First-principles data

According to r2SCAN+rVV10, CaRu₂SiAs (space group I4mm) has a conventional cell volume (10 atoms) of 171.4 Å³.
According to r2SCAN, nickeline (NiAs) has a conventional cell volume (4 atoms) of 56.27 Å³ and a volume per atom of 14.07 Å³.
According to r2SCAN, Ti₂HfCN₂ (space group I4/mmm) has a conventional cell volume of 126.7 Å³, a number of atoms in the cell of 12 and a volume per atom of 10.56 Å³.
At the PBEsol level, Cd2Zn2S3Se (space group Cm) shows a conventional cell volume of 362.3 Å³ and a number of atoms in the cell of 16.
According to r2SCAN+rVV10, AgHg₂AlTe₄ (space group I4̄) has a conventional cell volume (Z = 2) of 518.4 Å³.
At the r2SCAN level, Ta₄Nb₄Rh (space group I4/mmm) shows a conventional cell volume of 313.2 Å³ and a number of atoms in the cell of 18.
At the PBE level, Sr2HfPbO6 (space group P4/mmm) shows a conventional cell volume (10 atoms) of 148.7 Å³.
At the HSE06 level, Mg₃Rh₂Cu (space group P4/mmm) shows a conventional cell volume of 89.82 Å³ and a number of atoms in the cell of 6.